DFT results

Crystal & Space group & Functional & Result \\
\hline
AcAg$_{2}$BS$_{4}$ & I222, No. 23 & SevenNet-0 (machine-learned potential) & cell volume V 322.7 Å³; number of formula units Z 2 \\
PSCl & Cc & rev-vdW-DF2 & unit cell volume (12 atoms) 320.0 Å³; volume per atom 26.67 Å³ \\